DFT results

At the DFT (r2SCAN) level, Cu2MoO5 in C2/m shows an E(lowest collinear) − E(spin spiral) of 0.0 meV per magnetic atom, a spin rotation per unit length along the spiral propagation direction of 0 ° per nm, a deviation from collinearity of the nearest mutually rotated spins in the spin spiral of 0.00 degrees and a portion of the energy cost of twisting the magnetic order offset by frustrated couplings of 5 %.